Simulation summary

GeSiAsP [P3m1] (at 300 K) was studied in r2SCAN+rVV10, where its lattice thermal conductivity along the a axis within a single 100 nm grain equals 23 W m⁻¹ K⁻¹, its κL along b in a single 100 nm grain equals 23 W m⁻¹ K⁻¹ and its intragrain lattice thermal conductivity along c for a grain size of 100 nm equals 1.1 W m⁻¹ K⁻¹.
Within r2SCAN+rVV10, In5P3S3 [Pmm2] (at 300 K) is found to have a lattice thermal conductivity along the a axis within a single 100 nm grain of 5.5 W m⁻¹ K⁻¹, a κL along b in a single 100 nm grain of 2.0 W m⁻¹ K⁻¹ and an intragrain lattice thermal conductivity along c for a grain size of 100 nm of 2.7 W m⁻¹ K⁻¹.